Ga6AsBi5 (R3) | DFT-PBEsol | unit cell volume (hexagonal axes, Z = 3): 1077 Å³
AgLi2NaRb4Te4 (I-42m) | hybrid DFT (HSE06) | conventional cell volume: 819.3 Å³ | number of formula units Z: 2
As2Ni2Sr (P-3m1) | DFT-PBEsol | unit-cell volume: 93.61 Å³ | number of formula units Z: 1
Ca3Pd2Ag4 (C2/m) | DFT (r2SCAN) | conventional cell volume (Z = 2): 397.8 Å³ | volume per atom: 22.10 Å³
BiClTe (Cmc21) | HSE06+D3 | unit-cell volume: 405.1 Å³ | number of formula units Z: 4
B4GaN4P (R3m) | DFT (r2SCAN) | cell volume V (hexagonal axes): 243.2 Å³ | number of formula units Z: 3
BeHg3SeTe3 (Pmm2) | hybrid DFT (HSE06) | volume of the conventional unit cell (Z = 1): 241.9 Å³ | volume per atom: 30.23 Å³
BaCaCu2O4 (Amm2) | PET-OMAD-S (machine-learned potential) | cell volume: 231.1 Å³ | number of formula units Z: 2
O6Ru2V (P42/mnm) | DFT (r2SCAN) | unit cell volume: 182.5 Å³ | number of formula units Z: 2
B6Ba7O18Pd (R-3) | DFT (r2SCAN) | cell volume (hexagonal axes, 96 atoms): 1410 Å³
C10H8Br2Cl2N2Pt (P-1) | r2SCAN+D3(BJ) | cell volume (Z = 1): 320.9 Å³
hexagonal delafossite CuO2Sc | DFT-PBEsol | volume of the unit cell (8 atoms): 100.6 Å³